Simulation summary

Compound, Symmetry, Theory, Mean distance from Ni to its 12 nearest neighbours [Å], Mean distance from Co to its 12 nearest neighbours [Å]
RuCo2Ni3Cu2, "C2/m, monoclinic", DFT (r2SCAN), 2.533, 2.533